Calculated properties

Formula & Space group & Theory & E$_{form}$ [eV per atom] \\
\hline
HfCoGe2 & P4/nmm & r2SCAN & -0.43 \\